First-principles data

Within r2SCAN+rVV10, the cubic Cu3VS4(100)/orthorhombic SrBi2Ta2O9(100) interface is found to have a minimum distance across the interface d_min of 2.02 angstrom.

Within DFT (r2SCAN), tetragonal La2Ir3CuGe4 (P-4m2) is found to have an ε2 at 3 eV excluding the intraband (Drude) term of 10 and an ε2 at 5 eV excluding the intraband (Drude) term of 9.3.